crystal & symmetry & functional & entropy of lattice vibrations at 50 K [J/(mol K)] & entropy of lattice vibrations at 100 K [J/(mol K)] & entropy of lattice vibrations at 200 K [J/(mol K)] & entropy of lattice vibrations at 298 K [J/(mol K)] & entropy of lattice vibrations at 600 K [J/(mol K)] & entropy of lattice vibrations at 1000 K [J/(mol K)] & experiment \\
\hline
Ni$_4$O$_5$Zn & Immm, #71 & r²SCAN+U & 6 & 36 & 120 & 194 & 350 & 473 & - \\
NaO$_6$OsPr$_2$ & P2$_1$/c, #14 & r²SCAN & 17 & 59 & 146 & 219 & 373 & 495 & - \\
K$_4$MnMo$_4$O$_{15}$ & P$\bar{3}$, #147 & r²SCAN+U & 62 & 190 & 418 & 590 & 948 & 1236 & - \\
high-pressure clinoenstatite (MgSiO3) & C2/c & r²SCAN & 1.5 & 9.0 & 36.0 & 63.5 & 130.5 & 188.5 & MgSiO3 (enstatite, Pbca): standard entropy = 67.9 J/(mol K) (298 K) \\
CdCl$_5$K$_2$Li & Cmc2$_1$, #36 & r²SCAN+rVV10 & 45.9 & 127.8 & 251.1 & 333.9 & 486.0 & 599.4 & - \\
F$_3$MoNa$_3$O$_3$ & R3, #146 & r²SCAN & 16 & 61 & 157 & 233 & 387 & 510 & - \\
rock-salt ScSb & Fm-3m & r²SCAN+rVV10 & 7.4 & 24.4 & 51.8 & 70.2 & 104.2 & 129.4 & - \\
FeSbTi & F$\bar{4}$3m, #216 & r²SCAN & 6.0 & 26.1 & 64.2 & 90.9 & 141.3 & 179.1 & - \\